Q: What does HSE give for a S$_\text{i}^{×}$ center in monoclinic Ga$_3$In$_2$P$_3$S$_3$ in Pm (33-atom cell, from the pure elements) (remark: doubtful: it includes the strain energy of another functional's geometry)?
A: The ΔE$_f$ is 0.9 eV.

Task: estimate the r2SCAN+SOC result for a Zn$_\text{Ir}^{×}$ center (next to 12 Ir) in cubic Ir$_7$Zn intermetallic in Fm$\bar{3}$m (32-atom cell, Ir-rich) (remark: doubtful).
Answer: ΔE$_f$ 0.8 eV

Q: What does r2SCAN+SOC give for a Zn$_\text{Ga}^{×}$ center (site 3 of 3) in tetragonal barium zinc gallium germanide Ba$_2$ZnGa$_4$Ge$_3$ in P$\bar{4}$m2 (30-atom cell, from the pure elements) (remark: doubtful: it includes the strain energy of another functional's geometry)?
A: The ΔE$_f$ is 0.1 eV.

Task: estimate the r²SCAN result for a V$_\text{N}^{×}$ center in orthorhombic N$_3$NaSi$_2$ in Cmc2$_1$ (N-rich).
Answer: ΔE$_f$ 5.2 eV

Task: estimate the r²SCAN result for a C$_\text{i}^{×}$ center in hexagonal hafnium tungsten ruthenium carbide HfWRuC in P$\bar{6}$m2 (32-atom cell, from the pure elements).
Answer: ΔE$_f$ 0.1 eV

Q: What does rSCAN give for a V$_\text{Zr}^{×}$ center (site 3 of 4) in tetragonal ScZr$_9$In$_2$ intermetallic in P4/mmm (24-atom cell, from the pure elements) (remark: doubtful: it includes the strain energy of another functional's geometry)?
A: The ΔE$_f$ is 1.8 eV.

Task: estimate the r²SCAN result for a neutral Si vacancy in CaRhNiSi2 in I-4m2 (25-atom cell, from the pure elements).
Answer: ΔE$_f$ 2.7 eV

Q: What does GGA-PBEsol give for a V$_\text{Te}^{×}$ center (site 3 of 3) in monoclinic Cd$_3$SeTe$_2$ in P2 (24-atom cell, from the pure elements) (remark: doubtful: it relaxed to a cell whose proportions differ from the given one's by over 8%)?
A: The ΔE$_f$ is 2.4 eV.

Task: estimate the r²SCAN result for a Sb$_\text{i}^{×}$ center in tetragonal AsIn$_7$Sb$_6$ in I$\bar{4}$m2 (28-atom cell, from the pure elements).
Answer: ΔE$_f$ 2.7 eV

Q: What does GGA-PBEsol give for a V$_\text{O}^{×}$ center in rhombohedral Ba$_2$BiO$_6$Ta (40-atom cell, from the pure elements) (remark: doubtful)?
A: The ΔE$_f$ is 4.3 eV.

Task: estimate the r²SCAN result for a neutral S vacancy in AgMo6S8 in R-3 (site 6c at 0 0 0.22, S-rich) (remark: ends as Ag on S's site beside a vacancy of Ag).
Answer: ΔE$_f$ 2.9 eV

Q: What does GGA-PBEsol give for a Se$_\text{Na}^{×}$ center (site 1 of 4) in monoclinic MgNa$_4$Se$_6$Si$_2$ in C2 (26-atom cell, from the pure elements)?
A: The ΔE$_f$ is 3.4 eV.